At the LDA level, fluorite-type ScH2 (Fm-3m) shows a frequency of the lowest Γ-point optical mode (negative values denote imaginary frequencies) of 1052 cm⁻¹, a mean coefficient of linear thermal expansion at T = 300 K of 5.599 ×10⁻⁶ K⁻¹, a Grüneisen constant γ at 300 K of 0.956, a constant-pressure heat capacity (Cp) at 300 K of 29.808 J/(mol K) and an entropy S at T = 298.15 K of 27.546 J/(mol K). At the PBEsol level, wurtzite ZnO (P6_3mc) shows a frequency of the lowest Γ-point optical mode (negative values denote imaginary frequencies) of 94.85 cm⁻¹, a mean coefficient of linear thermal expansion at T = 300 K of 3.496 ×10⁻⁶ K⁻¹, a Grüneisen constant γ at 300 K of 0.541, a constant-pressure heat capacity (Cp) at 300 K of 40.32 J/(mol K) and an entropy S at T = 298.15 K of 45.24 J/(mol K). As measured, it has a linear thermal expansion coefficient of 4 10⁻⁶/K (hexagonal, single crystal, whisker), a Grüneisen parameter of 0.81, a heat capacity of 40.25 J/(mol K) (zincite, 298 K) and a standard entropy of 44 J/(mol K) (298 K).